First-principles data

| Crystal | Symmetry | Case | Method | Remark | Result | experimental value |
|---|---|---|---|---|---|---|
| tetragonal ordered CaSe0.5S0.5 | P4/nmm | - | r2SCAN meta-GGA | - | bulk modulus 56 GPa | - |
| CsPu2F8 | C2/m | - | HSE06 hybrid DFT | - | calculated band gap 0.3 eV | - |
| orthorhombic GaNb2Zr | Cmcm | - | r2SCAN meta-GGA | - | electrons per atom (filled shells, Zr 4d) 3.0; band centre from the Fermi level (filled shells, Zr 4d) -1.49 eV; electrons per atom (filled shells, Nb 4d) 4.2; band centre from the Fermi level (filled shells, Nb 4d) -1.78 eV; electrons per atom (filled shells, Ga 4s) 1.1; band centre from the Fermi level (filled shells, Ga 4s) -6.55 eV | - |
| Al2P2Se6 | R3 | - | r2SCAN+rVV10 | - | electron mass (in the ab plane) 0.29 m_e; electron mass (along c) 0.81 m_e | - |
| monoclinic HfNiSi3 | P2/m | +0.8% biaxial strain in the (100) plane | HSE06 hybrid DFT | - | calculated band gap 0.0 eV | - |
| Mn5CoZn4 | P4/mmm | - | PET-OMat-S (machine-learned potential) | doubtful: it relaxed to a cell whose proportions differ from the given one's by over 8% | formation energy 0.0 eV per atom | - |
| alpha-GaN | - | defect pair of a C dopant on a Ga site and a C dopant on a Ga site | HSE06 hybrid DFT | shallow levels aren't counted | highest stable charge 3 e; lowest stable charge -2 e | - |
| orthorhombic Be2CuHgInTe5 | C222_1 | H interstitial defect | the study of a defect (r2SCAN, against HSE06's band edges) | - | defect's formation energy in mid-gap, under the growth that favours it 1.46 eV | - |
| C7H10Al3FNO12P3 | P-1 | - | r2SCAN+rVV10 | - | mean Bader basin volume (F) 12.3 Å³ | - |
| monoclinic O5Sr2W | C2/c | n-type conduction | HSE06 + spin-orbit coupling | - | Seebeck coefficient at 600 K (doping 1e+18 per cm³) -625 μV/K; Seebeck coefficient at 600 K (doping 1e+19 per cm³) -428 μV/K; Seebeck coefficient at 600 K (doping 1e+20 per cm³) -243 μV/K; Seebeck coefficient at 600 K (doping 1e+21 per cm³) -114 μV/K | - |
| NiPd3Zn | C2/c | - | r2SCAN meta-GGA | - | electrons per atom (filled shells, Ni 3d) 8.7; band centre from the Fermi level (filled shells, Ni 3d) -1.97 eV; electrons per atom (filled shells, Pd 4d) 9.4; band centre from the Fermi level (filled shells, Pd 4d) -2.87 eV; electrons per atom (filled shells, Zn 3d) 10; band centre from the Fermi level (filled shells, Zn 3d) -7.13 eV | - |
| monoclinic Cl6Cu2K2Na | C2/m | - | r2SCAN+U+rVV10 | - | electrons per atom (filled shells, K 3p) 6.0; band centre from the Fermi level (filled shells, K 3p) -12.66 eV; electrons per atom (filled shells, Cu 3d) 9.6; band centre from the Fermi level (filled shells, Cu 3d) -2.86 eV; electrons per atom (filled shells, Cl 3p) 5.7; band centre from the Fermi level (filled shells, Cl 3p) -2.67 eV | - |
| SrCaCrF7 | Pnma | - | r2SCAN+U | - | magnetisation 0.25 T | - |
| orthorhombic HgRbSe | Pmm2 | - | r2SCAN+rVV10 | - | electron density of states mass 0.69 m_e; effective density of conduction states at 300 K 1.4e+19 per cm³; distance to the next conduction band 0.65 eV; hole mass 1.8 m_e; hole density of states mass 2.4 m_e; effective density of valence states at 300 K 9.5e+19 per cm³ | - |
| Zn2TiO4 | P4322 | - | r2SCAN meta-GGA | - | formation energy -2.4 eV per atom | formation enthalpy -1649.8 kJ/mol (tetragonal, 298 K) |
| rhombohedral DyLiS2 | R-3m | valence-band holes | HSE06 hybrid DFT | - | Seebeck coefficient at 300 K (doping 1e+18 per cm³) 572 μV/K; Seebeck coefficient at 300 K (doping 1e+19 per cm³) 373 μV/K; Seebeck coefficient at 300 K (doping 1e+20 per cm³) 176 μV/K; Seebeck coefficient at 300 K (doping 1e+21 per cm³) 55 μV/K | - |